Within MACE-MPA-0 (machine-learned potential), cubic Cu3Mg3P4 (space group P-43m) is found to have a unit-cell volume of 181.6 Å³, a number of formula units Z of 1 and a volume per atom of 18.16 Å³.
tetragonal Sn2Ag3Co3 (space group P-4m2) was studied in DFT (PBEsol), where its unit-cell volume (Z = 1) equals 119.4 Å³ and its volume per atom equals 14.92 Å³.
Within r2SCAN meta-GGA, tetragonal AgMgY2 (space group P4/mmm) is found to have a unit-cell volume (4 atoms) of 101.8 Å³.
Within DFT-LDA, trigonal SbAuPdSn (space group P3m1) is found to have a unit-cell volume (Z = 1) of 83.10 Å³.